Computed values

Crystal & Symmetry & Theory & Remark & Result \\
\hline
monoclinic Li₆₀Ta₁₁NbO₆₀ & C2/m & r2SCAN & - & unit cell volume 2558 Å³; number of atoms in the cell 264 \\
monoclinic CuPuBr₅ & C2/c & r²SCAN+U+rVV10 & - & cell volume V (28 atoms) 920.6 Å³ \\
trigonal Mg₂HgZn₃Te₆ & P3m1 & HSEsol & - & unit-cell volume 367.1 Å³; number of formula units Z 1 \\
AgHg(CO3)F & P1 & r2SCAN & - & unit cell volume 91.77 Å³; number of atoms in the cell 7 \\
trigonal Sc₃C₂I & P3̄m1 & PBE & - & volume of the conventional unit cell 102.9 Å³; number of atoms in the cell 6 \\
orthorhombic Sc₄Li₂AlGa₃ & Amm2 & HSE06 & - & unit cell volume (20 atoms) 391.0 Å³ \\
tetragonal PbTi₂SnS₆ & P4/mmm & SevenNet-0 (machine-learned potential) & - & cell volume (10 atoms) 211.3 Å³ \\
monoclinic LaN₂ & C2/c & GAM & - & volume of the conventional unit cell 186.6 Å³; number of formula units Z 4 \\
Sr3BiMn2Ti2O12 & Cc & r2SCAN & - & unit cell volume 938.4 Å³; number of atoms in the cell 80; volume per atom 11.73 Å³ \\
Cs2SnSe2S & C2/m & r²SCAN+rVV10 & - & unit-cell volume 918.7 Å³; number of formula units Z 4 \\
rhombohedral NiCu₃Al₃ & R3m & SevenNet-0 (machine-learned potential) & - & cell volume (hexagonal axes, Z = 3) 277.5 Å³ \\
orthorhombic PrLa₃Fe₅Sb₈ & Amm2 & PBE & - & unit cell volume 820.4 Å³; number of formula units Z 2 \\
triclinic C₂₄H₂₀O₁₀S₂ & P1̄ & r²SCAN+rVV10 & - & cell volume V (56 atoms) 525.8 Å³ \\
orthorhombic FeNi₅Al₂ & Cmmm & r2SCAN & - & cell volume (Z = 2) 179.7 Å³; volume per atom 11.23 Å³ \\
BC8 Ge & - & r2SCAN & - & volume of the unit cell (16 atoms) 338.2 Å³ \\
orthorhombic PbCdSn₂TeSe₃ & Pmmm & PBEsol & - & unit cell volume 215.8 Å³; number of atoms in the cell 8 \\
orthorhombic BaW₂O₆ & Pmma & HSE06 & - & conventional cell volume 247.0 Å³; number of atoms in the cell 18 \\
hexagonal MgNi₂Zn₃ & P6/mmm & r2SCAN & - & cell volume V 256.7 Å³; number of formula units Z 3; volume per atom 14.26 Å³ \\
monoclinic Ge₂Sc₂Te₅ & Cm & PET-OMat-S (machine-learned potential) & - & unit cell volume 531.6 Å³; number of atoms in the cell 18 \\
cubic Ba₄TeS₃ & Pm3̄m & r²SCAN+D3(BJ) & - & cell volume V (8 atoms) 284.6 Å³ \\
tetragonal NbNi₄Al₅ & P4/mmm & PBEsol & - & unit cell volume (10 atoms) 126.2 Å³ \\
Hg7S3SeTe3 & R3m & PET-OMat-S (machine-learned potential) & - & cell volume V (hexagonal axes, Z = 3) 1330 Å³ \\
orthorhombic CsAg₂I₃ & Cmcm & PBEsol & - & unit-cell volume (24 atoms) 926.2 Å³ \\
monoclinic Cs₁₈O₅Te₃ & P2₁/m & r2SCAN & - & unit-cell volume 2723 Å³; number of atoms in the cell 52 \\
rhombohedral Hf₂V₃Co & R3̄m & r2SCAN & - & unit cell volume (hexagonal axes, 18 atoms) 277.7 Å³ \\
tetragonal CdSe & P4₂/mnm & GAM & - & conventional cell volume 264.3 Å³; number of atoms in the cell 8 \\
tetragonal HgZn₂Te₃ & I4̄m2 & PBEsol & - & unit cell volume 358.2 Å³; number of formula units Z 2; volume per atom 29.85 Å³ \\
trigonal Mo₂SSe₂Te & P3m1 & SCAN+rVV10 & - & unit-cell volume 123.9 Å³; number of atoms in the cell 6 \\
MgZn4CdHg4Se4Te6 & P1 & r2SCAN & - & volume of the conventional unit cell 598.0 Å³; number of atoms in the cell 20 \\
cubic LuIn₃ & Pm3̄m & LDA & - & unit-cell volume 89.30 Å³; number of atoms in the cell 4 \\
orthorhombic BaFe₂S₃ & Cmcm & PBEsol & - & conventional cell volume 455.9 Å³; number of atoms in the cell 24 \\
cubic W₂MnRu & Fm3̄m & HSE12 & doubtful: the cell isn't fully relaxed & unit-cell volume 237.1 Å³; number of atoms in the cell 16 \\